Sc$_{3}$CaO$_{5}$ (space group Cmcm) | DFT-r2SCAN | variation of reflectance R with polarisation at 633 nm: 44 points | avg. imaginary dielectric constant from band-to-band transitions (800–2500 nm): 8.7 | mean absorption cross section per unit volume of a small sphere in water at wavelengths from 700 to 1350 nm: 30.0 μm² per μm³ | mean absorption cross section per unit volume of a small sphere in water at wavelengths from 400 to 700 nm: 5.2 μm² per μm³
ordered CaYTe$_{0.5}$Se$_{1.5}$ (space group R-3m) | DFT-r2SCAN | variation of reflectance R with polarisation at 633 nm: 48 points | avg. imaginary dielectric constant from band-to-band transitions (800–2500 nm): 9.1 | mean absorption cross section per unit volume of a small sphere in water at wavelengths from 700 to 1350 nm: 18.9 μm² per μm³ | mean absorption cross section per unit volume of a small sphere in water at wavelengths from 400 to 700 nm: 15.9 μm² per μm³